orthorhombic Cs2ZnSi in #63 | BEEF-vdW | volume of the conventional unit cell (16 atoms) 647.8 Å³ | volume per atom 40.49 Å³
orthorhombic La2W2O9 in #60 | r²SCAN | volume of the conventional unit cell (52 atoms) 730.6 Å³ | volume per atom 14.05 Å³
LiPF6 in P-31c | r²SCAN | volume of the conventional unit cell 162.9 Å³ | number of atoms in the cell 16 | volume per atom 10.18 Å³
orthorhombic Y5Rh2Te2 in #64 | r2SCAN+rVV10 | volume of the conventional unit cell 928.4 Å³ | number of formula units Z 4
trigonal TiTa2S6 in #162 | r2SCAN+rVV10 | volume of the conventional unit cell (9 atoms) 174.8 Å³ | volume per atom 19.42 Å³
trigonal Mo5W4 in #164 | PET-OMat-S (machine-learned potential) | volume of the conventional unit cell (Z = 1) 143.6 Å³
orthorhombic BaSrGe3 in #63 | r²SCAN | volume of the conventional unit cell (Z = 4) 571.0 Å³
orthorhombic Ca2Sb2O7 in #74 | r²SCAN | volume of the conventional unit cell (44 atoms) 561.3 Å³
monoclinic SnGeSe4 in #11 | HSE06+D3 | volume of the conventional unit cell (12 atoms) 298.3 Å³
trigonal SnSi5 in #164 | GGA-PBEsol | volume of the conventional unit cell 261.2 Å³ | number of formula units Z 2
In7Bi3 in Cmmm | r2SCAN+rVV10 | volume of the conventional unit cell (Z = 2) 564.6 Å³ | volume per atom 28.23 Å³
tetragonal Hf3Si2 in #127 | OFR2 | volume of the conventional unit cell (Z = 2) 176.9 Å³ | volume per atom 17.69 Å³